When monoclinic Ge3SbTe6(40-3) in P2_1/m is calculated with r2SCAN+rVV10, the work function Φ is 4.88 eV.
We ran r2SCAN with HSE06 band edges on the scandium self-interstitial (Sc_{i}) in rhombohedral N3ScW in R3c (in equilibrium with the phases into which the crystal would decompose) (remark: further charges may be stable) and found that its formation energy at the VBM for charge state +3 is -2.46 eV.
When tetragonal CoPdZr4 in P4/mmm (on the lattice of Ti4CoPd) is calculated with MACE-MPA-0 (machine-learned potential), the frequency of the lowest Γ-point optical mode (negative values denote imaginary frequencies) is 101.9 cm-1.
When Y2RhSi3 in P6/mmm is calculated with r2SCAN (remark: metallic, and in good metals electrons carry most of the heat), the ratio of bulk modulus to shear modulus is 1.61, the longitudinal sound velocity is 6.20 km/s, the sound velocity vT (shear mode) is 3.62 km/s, the average speed of sound is 4.01 km/s, the Debye characteristic temperature is 446 K and the minimal lattice thermal conductivity (k_min) is 1.0 W/(m·K).